Within r2SCAN, β-elemental gallium is found to have a ΔH_f of 0.08 eV/atom.
Within r2SCAN, GaAl₃P₂AsSb (No. 25) is found to have a ΔH_f of -0.50 eV/atom.
Within PBEsol, FeCrNb₄B₄ (No. 83) is found to have a ΔH_f of -0.69 eV/atom.
Nb4NiRh4 (I4/mmm) was studied in r2SCAN, where its ΔH_f equals -0.38 eV/atom.
VCrO₃ (No. 5) was studied in r²SCAN+U, where its ΔH_f equals -2.44 eV/atom.
Within r²SCAN+U, MgMnFeO4 (P4122) is found to have a ΔH_f of -2.22 eV/atom.
InIrTaLi (No. 216) was studied in vdW-DF-cx, where its ΔH_f equals -0.37 eV/atom.
Zn₂SnHgTe₄ (No. 12) was studied in BLYP (remark: doubtful: it includes the strain energy of another functional's geometry), where its ΔH_f equals -0.20 eV/atom.
Within WC, PtLa₂CaO (No. 123) (remark: doubtful: it includes the strain energy of another functional's geometry) is found to have a ΔH_f of -1.53 eV/atom.
SnNiSe₃ (No. 12) was studied in r²SCAN+rVV10, where its ΔH_f equals -0.29 eV/atom.
Within LDA, GeSnTeSe (No. 8) (remark: doubtful: it includes the strain energy of another functional's geometry) is found to have a ΔH_f of -0.21 eV/atom.
SnIn₂CdAg₂ (No. 160) was studied in r²SCAN+rVV10, where its ΔH_f equals 0.00 eV/atom.
V₄CaO₉ (No. 85) was studied in r²SCAN+U, where its ΔH_f equals -2.66 eV/atom.
GaIn₂YN₄ (No. 156) was studied in PET-MAD-S 1.6 (machine-learned potential), where its ΔH_f equals -0.56 eV/atom.
Within B3LYP, plattnerite (plumbic oxide) is found to have a ΔH_f of -0.80 eV/atom. In experiments on PbO2 (P42/mnm), the formation enthalpy is -276.6 kJ/mol (β, tetragonal, 298 K).
Within TPSS, Zn₆NbZr (No. 123) is found to have a ΔH_f of -0.22 eV/atom.
Within HSE06, In₂AlCu₃Rh₆ (No. 12) (remark: doubtful: it includes the strain energy of another functional's geometry) is found to have a ΔH_f of -0.39 eV/atom.
Within r2SCAN, GaZnIrSc (No. 216) is found to have a ΔH_f of -0.67 eV/atom.
Cu₂AuGeTe₄ (No. 39) was studied in PBEsol, where its ΔH_f equals -0.01 eV/atom.
FeCu₂Cl₄ (No. 121) was studied in r²SCAN+rVV10, where its ΔH_f equals -0.81 eV/atom.
Within r2SCAN, Hg₅IrY₆ (No. 71) is found to have a ΔH_f of -0.65 eV/atom.
CdMgSSe (No. 6) was studied in HSE06, where its ΔH_f equals -1.13 eV/atom.
Within r²SCAN+rVV10, TmKSe₂ (No. 166) is found to have a ΔH_f of -2.05 eV/atom.
Y2Pt3PdCd2 (P3m1) was studied in rev-vdW-DF2 (remark: doubtful: it includes the strain energy of another functional's geometry), where its ΔH_f equals -0.83 eV/atom.
Within PET-OMat-S (machine-learned potential), Co₂WRu (No. 25) (1:1 superlattice) is found to have a ΔH_f of 0.01 eV/atom.
Within PBEsol, TiCa₂GeO₆ (No. 87) is found to have a ΔH_f of -2.80 eV/atom.
Within r2SCAN, CuNbS2 (P63/mmc) is found to have a ΔH_f of -0.92 eV/atom.
Au₂Ni₂La₃ (No. 12) was studied in r2SCAN, where its ΔH_f equals -0.64 eV/atom.
Within BLYP, Cr2NbVO8 (Pmmm) is found to have a ΔH_f of -2.33 eV/atom.
Pd₂In₅Sr (No. 71) was studied in r2SCAN, where its ΔH_f equals -0.56 eV/atom.
Within r2SCAN, LaBiFe2O6 (R3) is found to have a ΔH_f of -2.12 eV/atom.
Y2Al3Si2 (C2/m) was studied in r2SCAN, where its ΔH_f equals -0.59 eV/atom.